r²SCAN gives monoclinic sodium neptunium oxide Na$_5$NpO$_6$ (C2/m, No. 12) an optical permittivity ε$_{opt}$ of 3.21, a min. optical phonon freq. of 59 cm⁻¹, a max. Gamma-point phonon frequency (incl. LO/TO splitting) of 685 cm⁻¹ and a frequency ω for in-phase motion of sodium and its periodic copies of 220 cm⁻¹.
r²SCAN predicts that monoclinic lithium yttrium silver sulfide LiY$_2$AgS$_4$ (C2/m, No. 12) has an optical permittivity ε$_{opt}$ of 6.04, a min. optical phonon freq. of 24 cm⁻¹, a max. Gamma-point phonon frequency (incl. LO/TO splitting) of 339 cm⁻¹ and a frequency ω for in-phase motion of silver and its periodic copies of 46 cm⁻¹.
r²SCAN gives tetragonal potassium sodium silver bromide KNa$_2$AgBr$_4$ (P4/mmm, No. 123) an optical permittivity ε$_{opt}$ of 3.26.
LDA predicts that cubic cesium uranium zirconium oxide Cs$_2$UZrO$_6$ (Fm$\bar{3}$m, No. 225) has an optical permittivity ε$_{opt}$ of 5.73, a frequency of the lowest-lying optic mode at the zone centre of 112 cm⁻¹, a max. Gamma-point phonon frequency (incl. LO/TO splitting) of 757 cm⁻¹ and an average frequency of the IR-active modes of 201 cm⁻¹.
r²SCAN predicts that monoclinic CoTeCl (C2/m, No. 12) has an optical permittivity ε$_{opt}$ of 10.17.
r²SCAN gives LiBePO4 (Pna21) an optical permittivity ε$_{opt}$ of 2.50.
r²SCAN gives monoclinic Sb$_2$TeS$_2$ (P2$_1$/c, No. 14) an optical permittivity ε$_{opt}$ of 10.95.
HSE06 predicts that BeCN2 (I-4m2) has an optical permittivity ε$_{opt}$ of 3.44, a frequency of the lowest-lying optic mode at the zone centre of 375 cm⁻¹ and a max. Gamma-point phonon frequency (incl. LO/TO splitting) of 2343 cm⁻¹.
r²SCAN gives rhombohedral lutetium gold oxide LuAuO$_2$ (R$\bar{3}$m, No. 166) an optical permittivity ε$_{opt}$ of 5.45, a frequency of the lowest-lying optic mode at the zone centre of 80 cm⁻¹ and a max. Gamma-point phonon frequency (incl. LO/TO splitting) of 667 cm⁻¹.
r²SCAN predicts that triclinic cesium gallium rhenium oxide Cs$_2$GaReO$_6$ (P$\bar{1}$, No. 2) has an optical permittivity ε$_{opt}$ of 2.65, a frequency of the lowest-lying optic mode at the zone centre of 10 cm⁻¹ and a max. Gamma-point phonon frequency (incl. LO/TO splitting) of 1006 cm⁻¹.
r²SCAN gives rhombohedral lutetium indium fluoride LuInF$_6$ (R$\bar{3}$, No. 148) an optical permittivity ε$_{opt}$ of 2.05, a frequency of the lowest-lying optic mode at the zone centre of 73 cm⁻¹ and a max. Gamma-point phonon frequency (incl. LO/TO splitting) of 611 cm⁻¹.
r²SCAN gives rhombohedral lutetium tungsten oxide Lu$_6$WO$_{12}$ (R$\bar{3}$, No. 148) an optical permittivity ε$_{opt}$ of 4.39, a frequency of the lowest-lying optic mode at the zone centre of 82 cm⁻¹ and a max. Gamma-point phonon frequency (incl. LO/TO splitting) of 806 cm⁻¹.
r²SCAN gives rhombohedral thallium lutetium sulfide TlLuS$_2$ (R$\bar{3}$m, No. 166) an optical permittivity ε$_{opt}$ of 6.72, a min. optical phonon freq. of 41 cm⁻¹ and a highest phonon frequency of 289 cm⁻¹.
r²SCAN predicts that perovskite CsCaF$_3$ has an optical permittivity ε$_{opt}$ of 2.27, a frequency of the lowest-lying optic mode at the zone centre of 95 cm⁻¹ and a max. Gamma-point phonon frequency (incl. LO/TO splitting) of 454 cm⁻¹.
r²SCAN gives tetragonal rubidium niobium telluride Rb$_3$NbTe$_4$ (P$\bar{4}$2$_1$c, No. 114) an optical permittivity ε$_{opt}$ of 4.86.
r²SCAN predicts that cubic rubidium thallium gallium fluoride RbTl$_2$GaF$_6$ (Fm$\bar{3}$m, No. 225) has an optical permittivity ε$_{opt}$ of 2.68, a frequency of the lowest-lying optic mode at the zone centre of -91 cm⁻¹ and a max. Gamma-point phonon frequency (incl. LO/TO splitting) of 555 cm⁻¹.
r²SCAN gives monoclinic copper scandium oxide CuScO$_2$ (P2/c, No. 13) an optical permittivity ε$_{opt}$ of 5.40, a frequency of the lowest-lying optic mode at the zone centre of 79 cm⁻¹ and a max. Gamma-point phonon frequency (incl. LO/TO splitting) of 690 cm⁻¹.
r²SCAN predicts that rhombohedral rubidium tin oxide Rb$_2$Sn$_2$O$_3$ (R$\bar{3}$m, No. 166) has an optical permittivity ε$_{opt}$ of 4.44, a frequency of the lowest-lying optic mode at the zone centre of 59 cm⁻¹ and a max. Gamma-point phonon frequency (incl. LO/TO splitting) of 730 cm⁻¹.
r²SCAN gives orthorhombic PdSiS (Pca2$_1$, No. 29) an optical permittivity ε$_{opt}$ of 17.41, a min. optical phonon freq. of 131 cm⁻¹, a max. Gamma-point phonon frequency (incl. LO/TO splitting) of 476 cm⁻¹, a largest principal refractive index of 4.27 and a mean Born dynamical charge on Pd of -1.55 e.
HSE06 gives rhombohedral lithium strontium tantalum oxide LiSr$_3$TaO$_6$ (R$\bar{3}$c, No. 167) an optical permittivity ε$_{opt}$ of 3.51, a frequency of the lowest-lying optic mode at the zone centre of 66 cm⁻¹ and a max. Gamma-point phonon frequency (incl. LO/TO splitting) of 761 cm⁻¹.
r²SCAN predicts that trigonal Bi$_2$TeS$_2$ (P3m1, No. 156) has an optical permittivity ε$_{opt}$ of 12.81, a frequency of the lowest-lying optic mode at the zone centre of 35 cm⁻¹, a max. Gamma-point phonon frequency (incl. LO/TO splitting) of 241 cm⁻¹ and an average frequency of the IR-active modes of 72 cm⁻¹.
r²SCAN predicts that CsAgCl2 (P4/nmm) has an optical permittivity ε$_{opt}$ of 2.98, a min. optical phonon freq. of 29 cm⁻¹, a max. Gamma-point phonon frequency (incl. LO/TO splitting) of 231 cm⁻¹ and a silver vibration frequency with the remaining atoms frozen of 82 cm⁻¹.
r²SCAN predicts that K2LiBF6 (Fm-3m) has an optical permittivity ε$_{opt}$ of 2.15, a min. optical phonon freq. of -210 cm⁻¹ and a max. Gamma-point phonon frequency (incl. LO/TO splitting) of 697 cm⁻¹.
r²SCAN predicts that monoclinic BaBeGeO$_4$ (Cm, No. 8) has an optical permittivity ε$_{opt}$ of 3.00, a frequency of the lowest-lying optic mode at the zone centre of -24 cm⁻¹ and a max. Gamma-point phonon frequency (incl. LO/TO splitting) of 927 cm⁻¹.
r²SCAN gives monoclinic RbNaSiO$_3$ (P2$_1$, No. 4) an optical permittivity ε$_{opt}$ of 2.48, a frequency of the lowest-lying optic mode at the zone centre of 40 cm⁻¹, a max. Gamma-point phonon frequency (incl. LO/TO splitting) of 1097 cm⁻¹ and an average frequency of the IR-active modes of 118 cm⁻¹.
r²SCAN gives tetragonal Si(CN$_2$)$_2$ (P$\bar{4}$, No. 81) an optical permittivity ε$_{opt}$ of 2.59.
r²SCAN predicts that orthorhombic TlCa$_2$SbTe$_4$ (Cmmm, No. 65) has an optical permittivity ε$_{opt}$ of 17.09.
r²SCAN predicts that rhombohedral thallium lutetium selenide TlLuSe$_2$ (R$\bar{3}$m, No. 166) has an optical permittivity ε$_{opt}$ of 7.56.
r²SCAN predicts that orthorhombic tin sulfide SnS$_2$ (Pnnm, No. 58) has an optical permittivity ε$_{opt}$ of 10.20. When SnS2 (P-3m1) is measured, the electronic permittivity is 7.6 (in the basal plane, infrared reflectivity).
r²SCAN predicts that cubic calcium tin fluoride CaSnF$_6$ (Fm$\bar{3}$m, No. 225) has an optical permittivity ε$_{opt}$ of 1.84, a frequency of the lowest-lying optic mode at the zone centre of -24 cm⁻¹ and a max. Gamma-point phonon frequency (incl. LO/TO splitting) of 643 cm⁻¹.
r²SCAN predicts that trigonal calcium zinc phosphide CaZn$_2$P$_2$ (P$\bar{3}$m1, No. 164) has an optical permittivity ε$_{opt}$ of 9.65.
r²SCAN gives rhombohedral lithium lutetium oxide LiLuO$_2$ (R$\bar{3}$m, No. 166) an optical permittivity ε$_{opt}$ of 3.69, a min. optical phonon freq. of 92 cm⁻¹, a max. Gamma-point phonon frequency (incl. LO/TO splitting) of 590 cm⁻¹ and a frequency ω for in-phase motion of lithium and its periodic copies of 280 cm⁻¹.